compound  symmetry  functional  monolayer total magnetic moment [μB per formula unit]  layer thickness between outermost atomic planes [Å]  bulk layer spacing d [Å]  nearest atom-pair distance across the interlayer gap [Å]
AgMnTe<sub>2</sub> (silver manganese telluride)  Ibam, orthorhombic  r²SCAN+rVV10  4  3.56  5.99  3.92